DFT results

| crystal | symmetry | system | method | remark | result |
|---|---|---|---|---|---|
| zircon-type YAsO4 | - | Y-on-As antisite defect | r2SCAN with HSE06 band edges | - | transition level below conduction band (+4/+3) 5.99 eV; transition level above valence band (+3/+2) 0.98 eV; transition level below conduction band (+3/+2) 5.13 eV; transition level above valence band (+2/+1) 1.03 eV; transition level below conduction band (+2/+1) 5.08 eV |
| Ba2SrPd4Sb3 | No. 115 | - | r2SCAN+rVV10 | - | states at Fermi level with spin-orbit coupling 0.43 per eV per atom |
| RbCr4TiSe8 | No. 12 | - | DFT-r2SCAN | - | magnetisation 0.49 T; spin polarisation at Fermi level 100 % |
| LaScCu2As4 | No. 99 | - | DFT-r2SCAN | - | permittivity at 633 nm (ε1) 5.1; permittivity at 633 nm (ε2) 14 |
| Ba2ScLiO4 | No. 123 | - | DFT-r2SCAN | - | lowest optical phonon at the zone centre (negative if imaginary) 72.42 cm⁻¹; mean electronic relative permittivity 3.932; long-wavelength refractive index (mean over directions) 1.983; birefringence (extraordinary less ordinary index) -0.114 |
| RbPSe2S | No. 71 | T = 300 K | r2SCAN+rVV10 | - | median speed (heat carriers along the best direction) 1.3 km/s; median lifetime (heat carriers along the best direction) 1.7 ps |
| PrCu16Zn7AlGe7S32 | No. 8 | - | r2SCAN, harmonic | - | lowest optical phonon at Γ (negative if imaginary) by r2SCAN 37 cm⁻¹; highest phonon at Γ without the LO shift by r2SCAN 469 cm⁻¹; lowest phonon among the waves that double the cell (negative if imaginary) by r2SCAN 28 cm⁻¹; most imaginary phonon (negative, or 0 if there is none) by r2SCAN 0 cm⁻¹; top of the phonon spectrum by r2SCAN 471 cm⁻¹; mean phonon frequency by r2SCAN 210 cm⁻¹ |
| Rb3NaBe2H8 | No. 164 | - | DFT-HSE06 | - | computed least direct gap 5.83 eV; computed band gap with spin-orbit coupling 5.47 eV |
| InAlPSb | No. 25 | neutral In vacancy defect (site 1 of 3), periodic cell with 24 atoms | mTASK | doubtful | net spin moment of the cell 0.111 μB; largest spin moment on one atom 0.020 μB |
| HfSnS2Te2 | No. 156 | uniaxially strained by +2% along [11-20] | rVV10 | - | lowest optical phonon at the zone centre (negative if imaginary) 13.12 cm⁻¹ |
| NaFe(SO4)F | No. 15 | - | r2SCAN+U | - | field gradient Vzz (Na) 1.47 ×10²¹ V/m²; field gradient's asymmetry (Na) 0.82; quadrupole coupling size (Na) 3.70 MHz; highest NQR line (Na) 2.05 MHz; field gradient Vzz (Fe) 15.0 ×10²¹ V/m²; field gradient's asymmetry (Fe) 0.24 |
| BaPdTeO6 | No. 149 | Te-on-Pd antisite defect | r2SCAN with HSE06 band edges | further charges may be stable | transition level above valence band (+2/0) 2.27 eV; transition level below conduction band (+2/0) 1.05 eV |
| MgPtO3 | R-3 | - | DFT-r2SCAN | - | bulk modulus 177 GPa |
| La2I3Cl3 | No. 174 | gap: HSE06, wavelength: 589, thickness: 500 | r2SCAN with independent particles and HSE06's gap, at 589 nm | - | refractive index at 589 nm, if that lies below the direct gap 2.18; birefringence at 589 nm, if that lies below the direct gap 0.027 |
| Na2PbUBr8 | P2/m | - | r2SCAN+U shifted to the HSE06 gap | - | computed onset above band gap 0.67 eV; onset of direct absorption at 10 per μm 3.67 eV; direct absorption at 589 nm 0.00 per μm; efficiency of an ideal solar cell 0.5 μm thick by direct absorption 6.5 % |
| Sc4Sn3Ge | No. 25 | uniaxially strained by -2% along [001] | DFT-r2SCAN | - | lattice constant a 4.052 Å; lattice constant b 4.221 Å; lattice constant c 10.46 Å; density 5.651 g/cm³; mean distance to the nearest neighbour 2.831 Å; shortest distance from Sn to its first shell of neighbours 2.831 Å |